## B₁₀CoTh₂ (Pbam, no. 55)
r2SCAN results
elastic tensor component C11: 443 GPa
elastic tensor component C12: 138 GPa
elastic tensor component C13: 65.8 GPa
elastic tensor component C22: 448 GPa
elastic tensor component C23: 63.1 GPa
elastic tensor component C33: 539 GPa

## PtS₄Ti (C2/m, no. 12)
r2SCAN+rVV10 results
elastic tensor component C11: 37.6 GPa
elastic tensor component C12: 21.0 GPa
elastic tensor component C13: 25.1 GPa
elastic tensor component C22: 167 GPa
elastic tensor component C23: 22.0 GPa
elastic tensor component C33: 97.1 GPa

## AlNbTa₆ (Pm3̄, no. 200)
r2SCAN results
elastic tensor component C11: 297 GPa
elastic tensor component C12: 139 GPa
elastic tensor component C44: 69.3 GPa

## C₂₀H₁₆Cl₂N₂O₄Zn₂ (P1̄, no. 2)
r2SCAN+rVV10 results
elastic tensor component C24: -26.7 GPa
elastic tensor component C25: -5.5 GPa
elastic tensor component C26: 2.1 GPa
elastic tensor component C34: -5.7 GPa
elastic tensor component C35: -1.6 GPa
elastic tensor component C36: 0.4 GPa

## B₂Fe₂O₅ (P1̄, no. 2)
r2SCAN+U results
elastic tensor component C24: 4.2 GPa
elastic tensor component C25: 7.8 GPa
elastic tensor component C26: -39.3 GPa
elastic tensor component C34: 10.7 GPa
elastic tensor component C35: 29.4 GPa
elastic tensor component C36: -1.5 GPa

## F₅KNaNbO (Pna2₁, no. 33)
r2SCAN results
elastic tensor component C11: 45.0 GPa
elastic tensor component C12: 26.9 GPa
elastic tensor component C13: 10.4 GPa
elastic tensor component C22: 48.3 GPa
elastic tensor component C23: 19.8 GPa
elastic tensor component C33: 64.4 GPa

## In₆Sr₅Y (Immm, no. 71)
r2SCAN results
elastic tensor component C44: 32.1 GPa
elastic tensor component C55: 7.6 GPa
elastic tensor component C66: 26.1 GPa

## Pb₂Rh (I4/mcm, no. 140)
r2SCAN results
elastic tensor component C11: 154 GPa
elastic tensor component C12: 62.4 GPa
elastic tensor component C13: 62.7 GPa
elastic tensor component C33: 144 GPa
elastic tensor component C44: 23.0 GPa
elastic tensor component C66: 41.4 GPa

## Pt3Ag2 (R-3m)
r2SCAN results
elastic tensor component C11: 341 GPa
elastic tensor component C12: 150 GPa
elastic tensor component C13: 132 GPa
elastic tensor component C33: 271 GPa
elastic tensor component C44: 32.5 GPa
elastic tensor component C14: -12.8 GPa

## CdO₆V₂ (C2/m, no. 12)
r2SCAN results
elastic tensor component C11: 47.4 GPa
elastic tensor component C12: 15.8 GPa
elastic tensor component C13: 21.6 GPa
elastic tensor component C22: 202 GPa
elastic tensor component C23: 51.1 GPa
elastic tensor component C33: 77.3 GPa

## Pt₄Sr₃Zn₄ (Immm, no. 71)
r2SCAN results
elastic tensor component C44: 24.8 GPa
elastic tensor component C55: 28.6 GPa
elastic tensor component C66: 26.4 GPa

## Cu₂GeLaP (P4/nmm, no. 129)
r2SCAN results
elastic tensor component C11: 178 GPa
elastic tensor component C12: 67.3 GPa
elastic tensor component C13: 77.3 GPa
elastic tensor component C33: 179 GPa
elastic tensor component C44: 64.1 GPa
elastic tensor component C66: 55.6 GPa

## Au₂In₃Mg₃Rh (P6̄2m, no. 189)
r2SCAN results
elastic tensor component C11: 144 GPa
elastic tensor component C12: 81.5 GPa
elastic tensor component C13: 70.2 GPa
elastic tensor component C33: 77.4 GPa
elastic tensor component C44: 41.1 GPa

## S₅SnY₅ (C2/m, no. 12)
r2SCAN+rVV10 results
elastic tensor component C11: 127 GPa
elastic tensor component C12: 20.4 GPa
elastic tensor component C13: 41.9 GPa
elastic tensor component C22: 182 GPa
elastic tensor component C23: 23.2 GPa
elastic tensor component C33: 149 GPa

## Fe₅MoV₆ (Immm, no. 71)
r2SCAN results
elastic tensor component C44: 91.4 GPa
elastic tensor component C55: 94.0 GPa
elastic tensor component C66: 90.9 GPa

## GdI₆K₂Tl (C2, no. 5)
r2SCAN+rVV10 results
elastic tensor component C46: -0.3 GPa

## Ca₂O₇P₂ (C2/m, no. 12)
r2SCAN results
elastic tensor component C46: 25.2 GPa

## C10H18MnN4O10 (C2/m)
r2SCAN+U+rVV10 results
remark: elastically unstable
elastic tensor component C11: 144 GPa
elastic tensor component C12: 22.6 GPa
elastic tensor component C13: 22.0 GPa
elastic tensor component C22: 30.7 GPa
elastic tensor component C23: 8.1 GPa
elastic tensor component C33: 56.7 GPa

## SiTe₅Y₅ (C2/m, no. 12)
r2SCAN+rVV10 results
elastic tensor component C11: 106 GPa
elastic tensor component C12: 16.8 GPa
elastic tensor component C13: 31.7 GPa
elastic tensor component C22: 148 GPa
elastic tensor component C23: 16.6 GPa
elastic tensor component C33: 108 GPa

## FeMo₂O₈Tl (Pnma, no. 62)
r2SCAN+U results
elastic tensor component C11: 48.6 GPa
elastic tensor component C12: 30.4 GPa
elastic tensor component C13: 5.5 GPa
elastic tensor component C22: 110 GPa
elastic tensor component C23: 9.4 GPa
elastic tensor component C33: 40.7 GPa

## F₄MnZn (Pnc2, no. 30)
r2SCAN+U and HSE06 results
elastic tensor component C11: 142 GPa
elastic tensor component C12: 86.8 GPa
elastic tensor component C13: 64.0 GPa
elastic tensor component C22: 121 GPa
elastic tensor component C23: 83.8 GPa
elastic tensor component C33: 120 GPa

## Ca₂O₉SrTe₃ (P2₁, no. 4)
r2SCAN results
elastic tensor component C46: -2.2 GPa

## GaMnRhZn (F4̄3m, no. 216)
r2SCAN results
remark: elastically unstable
elastic tensor component C11: 144 GPa
elastic tensor component C12: 153 GPa
elastic tensor component C44: 111 GPa

## AuLaSe (P4/nmm, no. 129)
r2SCAN+rVV10 results
elastic tensor component C11: 105 GPa
elastic tensor component C12: 59.6 GPa
elastic tensor component C13: 61.3 GPa
elastic tensor component C33: 115 GPa
elastic tensor component C44: 11.1 GPa
elastic tensor component C66: 38.4 GPa